Cs<sub>2</sub>Cr(NO<sub>3</sub>)<sub>5</sub> [P3<sub>2</sub>21] | r2SCAN+U | shear elastic modulus: 5.4 GPa | Young modulus: 14.2 GPa | Poisson ratio (ν): 0.32 | mass per unit volume: 2.90 g/cm^3 | hydrostatic bulk modulus: 11.4 GPa | universal anisotropic index: 1.5
C<sub>14</sub>H<sub>12</sub>CoN<sub>2</sub>O<sub>10</sub> [P-1], 2 GPa | HSE | computed bandgap energy: 2.59 eV
Sr<sub>2</sub>LaTa<sub>3</sub>O<sub>11</sub> [Immm], conduction electrons | HSE06 + SOC | Seebeck coefficient S at T = 900 K and doping concentration 1e+18 cm⁻³: -719 μV K⁻¹ | Seebeck coefficient S at T = 900 K and doping concentration 1e+19 cm⁻³: -521 μV K⁻¹ | Seebeck coefficient S at T = 900 K and doping concentration 1e+20 cm⁻³: -325 μV K⁻¹ | Seebeck coefficient S at T = 900 K and doping concentration 1e+21 cm⁻³: -145 μV K⁻¹
Ba<sub>6</sub>OSe<sub>3</sub>S<sub>2</sub> [C2/m], hole carriers | r2SCAN + SOC | Seebeck coefficient S at T = 600 K and doping concentration 1e+18 cm⁻³: 673 μV K⁻¹ | Seebeck coefficient S at T = 600 K and doping concentration 1e+19 cm⁻³: 476 μV K⁻¹ | Seebeck coefficient S at T = 600 K and doping concentration 1e+20 cm⁻³: 290 μV K⁻¹ | Seebeck coefficient S at T = 600 K and doping concentration 1e+21 cm⁻³: 140 μV K⁻¹
CaFeIrGe<sub>2</sub> [I-4m2] | r²SCAN | density of states at the Fermi level with spin-orbit coupling: 0.38 per eV per atom
trichromium silicide (Cr<sub>3</sub>Si) [Pm-3n] | r²SCAN | formation energy: -0.16 eV atom⁻¹; vs measured: formation enthalpy -30 kcal/mol (298 K)
BaLa2O4 [Fd-3m] | r²SCAN | κ<sub>ph</sub>,a (300 K, r2SCAN BTE): 7.05 W/m·K | r2SCAN lattice thermal conductivity κ<sub>L</sub> in the b direction at 300 K from the phonon Boltzmann equation: 7.05 W/m·K | κ<sub>L</sub> along c at 300 K (r2SCAN-BTE): 7.05 W/m·K | MFP below which phonons contribute 50% of κ<sub>lat</sub> at 300 K (r²SCAN, BTE): 102.1 nm | directionally averaged lattice thermal conductivity κ<sub>l</sub> at 300 K for a monoisotopic composition (Peierls–Boltzmann equation, r2SCAN): 7.07 W/m·K | Γ<sub>4ph</sub>/Γ<sub>total</sub> of heat-carrying phonons at 300 K (r2SCAN, BTE): 3.8 %
CoSi2 [I4/mcm] | OFR2 | electronic DOS in a window of about ±0.2 eV centered on the Fermi energy: 0.347 states/eV per atom
CoPdF<sub>6</sub> [R-3], 300 K | r2SCAN+U | cubic-to-harmonic force ratio in percent at classical thermal displacements: 17 | percent of heat-carrying phonon scattering due to four-phonon processes: 8 | 100 × κ<sub>C</sub>/(κ<sub>P</sub> + κ<sub>C</sub>): 3
NaCu<sub>2</sub>SnF<sub>8</sub> [Cmmm] | r2SCAN+U | mean net atomic charge of Na from Bader analysis: 0.90 e | mean net atomic charge of Cu from Bader analysis: 1.16 e | mean net atomic charge of Sn from Bader analysis: 2.82 e | mean net atomic charge of F from Bader analysis: -0.75 e
YCu<sub>4</sub>Al<sub>8</sub> [I4/mmm], neutral Y vacancy (V<sub>Y</sub>), at the Y-rich extreme | r²SCAN | E<sub>f</sub> (unrelaxed): 2.79 eV | change in total magnetic moment: 0.0 Bohr magnetons
LiGaGe-type lithium zinc antimonide | r²SCAN | V<sub>zz</sub> at the Li nucleus: 0.024 ×10²¹ V/m² | EFG asymmetry parameter η at the Li site: 0.00 | size of the Li NMR quadrupolar coupling C<sub>Q</sub>: 0.023 MHz | highest NQR transition frequency for Li: 0.011 MHz | V<sub>zz</sub> at the Zn nucleus: 0.81 ×10²¹ V/m² | EFG asymmetry parameter η at the Zn site: 0.00
Rb<sub>2</sub>TcF<sub>7</sub> [Pmmn] | r2SCAN shifted to the HSE06 gap | refractive index n along [100] at λ = 589 nm: 1.52 | refractive index n<sub>b</sub> at 589 nm: 1.55 | refractive index along the c axis at 589 nm: 1.55
AgZnPdF<sub>6</sub> [C2/c] | r²SCAN | minimum zinc–fluorine bond distance d<sub>min</sub>: 1.97 Å | minimum palladium–fluorine bond distance d<sub>min</sub>: 1.98 Å | minimum silver–fluorine bond distance d<sub>min</sub>: 2.32 Å
LaScGe [P-62m] | r²SCAN | magnetic moment: 0.66 μB/atom
Rb<sub>3</sub>SbO<sub>4</sub> [I-42m] | r2SCAN+rVV10 | valence-band separation E<sub>v1</sub> − E<sub>v2</sub>: 0.03 eV
CaLa<sub>2</sub>Te<sub>4</sub> [P2/m] | r2SCAN+rVV10 | B/G: 1.64 | longitudinal wave speed c<sub>L</sub>: 3.39 km s⁻¹ | speed of sound (transverse waves): 1.97 km s⁻¹ | Debye velocity: 2.18 km s⁻¹ | T<sub>D</sub>: 194 K | amorphous limit of the lattice thermal conductivity: 0.36 W/m·K
YIrZn [P31m] | SCAN+rVV10 | electronic DOS in a window of about ±0.4 eV centered on the Fermi energy: 0.441 states/eV per atom
Rh2O3(III)-type indium oxide | r²SCAN | ε(0): 12.8
monoclinic calcium carbide-III, conduction electrons | r2SCAN + SOC | Seebeck coefficient S at T = 900 K and doping concentration 1e+18 cm⁻³: -635 μV K⁻¹ | Seebeck coefficient S at T = 900 K and doping concentration 1e+19 cm⁻³: -437 μV K⁻¹ | Seebeck coefficient S at T = 900 K and doping concentration 1e+20 cm⁻³: -244 μV K⁻¹ | Seebeck coefficient S at T = 900 K and doping concentration 1e+21 cm⁻³: -87 μV K⁻¹
Y<sub>2</sub>I<sub>2</sub>Cl [C2/m] | r2SCAN+rVV10 | atomic volume: 34.1 Å3/atom
Cd2Pd(BF4)2F6 [P-3], (0001) surface | HSE06, as a correction to r2SCAN+rVV10 | surface HSE06-calculated ionization energy (IE): 12.00 eV | EA (HSE06, most stable surface): 7.62 eV
mercury pyroantimonate (Hg<sub>2</sub>Sb<sub>2</sub>O<sub>7</sub>) [Fd-3m] | GGA-PBEsol | formation energy: -1.08 eV atom⁻¹
zirconium phosphite (Zr(HPO<sub>3</sub>)<sub>2</sub>) [P-3], hole carriers | r2SCAN + SOC | Seebeck coefficient S at T = 600 K and doping concentration 1e+18 cm⁻³: 738 μV K⁻¹ | Seebeck coefficient S at T = 600 K and doping concentration 1e+19 cm⁻³: 540 μV K⁻¹ | Seebeck coefficient S at T = 600 K and doping concentration 1e+20 cm⁻³: 342 μV K⁻¹ | Seebeck coefficient S at T = 600 K and doping concentration 1e+21 cm⁻³: 149 μV K⁻¹
δ′-niobium nitride [P6<sub>3</sub>/mmc], hole carriers | HSE06 + SOC | Seebeck coefficient S at T = 900 K and doping concentration 1e+18 cm⁻³: 20 μV K⁻¹ | Seebeck coefficient S at T = 900 K and doping concentration 1e+19 cm⁻³: 20 μV K⁻¹ | Seebeck coefficient S at T = 900 K and doping concentration 1e+20 cm⁻³: 21 μV K⁻¹ | Seebeck coefficient S at T = 900 K and doping concentration 1e+21 cm⁻³: 23 μV K⁻¹
Fe<sub>4</sub>Ir<sub>2</sub>GaSi [P-4m2] | r²SCAN | computed bandgap energy: 0.00 eV
LaAuZn<sub>2</sub>Si [Imm2] | SCAN | electronic DOS in a window of about ±0.2 eV centered on the Fermi energy: 0.332 states/eV per atom
rubidium disulfide (Rb<sub>2</sub>S<sub>2</sub>) [P-62m] | r2SCAN+rVV10 | bulk elastic modulus: 20 GPa
HfTiMoZn [P4mm] | r²SCAN | Re ε<sub>r</sub> at 633 nm wavelength: 3.5 | dielectric loss factor ε″ at 633 nm wavelength: 16
LiCaTeI [R3m] | PBEsol+D3(BJ) | atomic volume: 36.7 Å3/atom
(11-20)-oriented In<sub>2</sub>AlN<sub>3</sub> surface [P-3m1], slab thickness = 7.9 Å | GGA-PBEsol | work function Φ: 4.48 eV
hexagonal SrCuAs(0001) on a rhombohedral Bi<sub>2</sub>Te<sub>2</sub>Se(0001) substrate | r2SCAN+rVV10 | W<sub>sep</sub>: 0.80 J m⁻² | shortest distance across the interface: 3.39 Å